{"formula": "(10-10)-oriented Pb2Sn4S3Se3 surface", "sg": "P-3m1, #164", "case": "slab thickness = 10.8 Å", "xc": "HSE", "calculated bandgap [eV]": 0.74}
{"formula": "LaPt12B6", "sg": "R-3m", "xc": "HSE", "calculated bandgap [eV]": 0.00}
{"formula": "Cu2MoO4", "sg": "Fd-3m", "xc": "HSE", "calculated bandgap [eV]": 1.99}
{"formula": "C11H9ClN2O2", "sg": "P-1, #2", "xc": "HSE", "calculated bandgap [eV]": 3.93}